{"formula": "monoclinic Li₂ZrF₆", "sg": "P2₁/c", "xc": "r²SCAN", "mean electron mass [electron masses]": 12.00}